Within r²SCAN, Zr₆Ta₃Ir₂Rh (Cmmm) is found to have a unit cell volume (24 atoms) of 455.6 Å³.
PbSnF4 (P3121) was studied in PBE, where its unit cell volume (18 atoms) equals 323.5 Å³.
rubidium tetrafluoroaluminate (Pmmn) was studied in PET-MAD-S 1.6 (machine-learned potential), where its unit cell volume (Z = 4) equals 327.4 Å³.
Within GFN1-xTB (tight binding), Ga₅NP₄ (Imm2) is found to have a unit cell volume of 409.7 Å³ and a number of formula units Z of 2.
Ta3In (P4/mmm) was studied in HISS, where its unit cell volume equals 74.16 Å³ and its number of formula units Z equals 1.
Within HSE06+D3, Al₂GaTe₃ (C2/m) is found to have a unit cell volume of 756.4 Å³ and a number of atoms in the cell of 24.
HfMoS₄ (P6̄m2) was studied in PBE+D3(BJ), where its unit cell volume (6 atoms) equals 115.5 Å³.
Within PBEsol, BaCaNH (P63mc) is found to have a unit cell volume (Z = 2) of 149.8 Å³.
Within r²SCAN, In₄PAs₃ (Pm) is found to have a unit cell volume (8 atoms) of 222.3 Å³ and a volume per atom of 27.79 Å³.
Within revPBE, 4H-gold is found to have a unit cell volume (4 atoms) of 74.35 Å³.
MgCd₂S₂Te (P3m1) was studied in PBEsol, where its unit cell volume (6 atoms) equals 162.4 Å³.
WVO₄ (Pnc2) was studied in PET-OMat-S (machine-learned potential), where its unit cell volume (Z = 2) equals 137.1 Å³.
BiAsO4 (I41/amd) was studied in r²SCAN, where its unit cell volume equals 341.8 Å³ and its number of atoms in the cell equals 24.
Within HSE12s, Ti₂InN (R3̄m) is found to have a unit cell volume (hexagonal axes) of 168.7 Å³, a number of atoms in the cell of 12 and a volume per atom of 14.06 Å³.
Within r²SCAN+rVV10, Tl₂UO₂F₄ (C2/m) is found to have a unit cell volume (18 atoms) of 311.4 Å³ and a volume per atom of 17.30 Å³.
Within mBEEF, Y₃InO (Pm3̄m) is found to have a unit cell volume (Z = 1) of 109.1 Å³.
Within r²SCAN+rVV10, BaSrHfZrO₆ (F4̄3m) is found to have a unit cell volume of 572.4 Å³ and a number of formula units Z of 4.
Mg₂Pd₃Sb (C2/m) was studied in PBEsol, where its unit cell volume (12 atoms) equals 196.1 Å³.
Within r²SCAN, Mn₂Al (I4/mmm) is found to have a unit cell volume (6 atoms) of 81.06 Å³.
SrFe₂F₆ (P3̄1m) was studied in r²SCAN+rVV10, where its unit cell volume (Z = 1) equals 129.3 Å³.
Within r²SCAN, kotulskite (PdTe) (P63/mmc) is found to have a unit cell volume (4 atoms) of 87.04 Å³.
PbTiAs₂O₈ (C2/m) was studied in PBEsol, where its unit cell volume (Z = 2) equals 336.5 Å³.
Within revPBE+D3(BJ), Al3GaP4 (P-43m) is found to have a unit cell volume of 158.4 Å³, a number of formula units Z of 1 and a volume per atom of 19.79 Å³.
Within r²SCAN, SrZnGa (C2/m) is found to have a unit cell volume of 282.4 Å³ and a number of formula units Z of 4.
AgFeCrF₇ (Cmc2₁) was studied in r²SCAN+rVV10, where its unit cell volume (Z = 4) equals 535.2 Å³.
SnF₃ (C2/m) was studied in r²SCAN+D3(BJ), where its unit cell volume equals 202.8 Å³ and its number of atoms in the cell equals 16.
Within PBEsol, In₂AlGaSe₄ (Cm) is found to have a unit cell volume of 410.8 Å³ and a number of formula units Z of 2.
Sc2CAs (P63/mmc) was studied in HSE06, where its unit cell volume (Z = 2) equals 129.5 Å³.
Within PBEsol, GaAlN₂ (R3m) is found to have a unit cell volume (hexagonal axes, 12 atoms) of 131.0 Å³.
MgAgAs (Pnma) was studied in r²SCAN+rVV10, where its unit cell volume equals 225.1 Å³ and its number of atoms in the cell equals 12.
SnNTe (P2₁/c) was studied in r²SCAN+rVV10, where its unit cell volume equals 386.4 Å³ and its number of atoms in the cell equals 12.
Within r²SCAN, HgAl₈B₁₄ (P6̄m2) is found to have a unit cell volume (23 atoms) of 216.2 Å³ and a volume per atom of 9.400 Å³.